First-principles data

Task: estimate the DFT (r2SCAN) result for Hf15SiO32 [P1].
Answer: number of 5d electrons per hafnium atom in filled states 1.7, centroid of the occupied Hf 5d PDOS (E_VBM = 0) -3.46 eV, number of 3p electrons per silicon atom in filled states 0.9, centroid of the occupied Si 3p PDOS (E_VBM = 0) -4.52 eV, number of 2p electrons per oxygen atom in filled states 4.9 and centroid of the occupied O 2p PDOS (E_VBM = 0) -2.48 eV

Q: What does optB88-vdW give for pyrite-type iridium oxide?
A: The D(E) averaged from about 0.4 eV below to about 0.4 eV above EF is 0.623 states/eV per atom.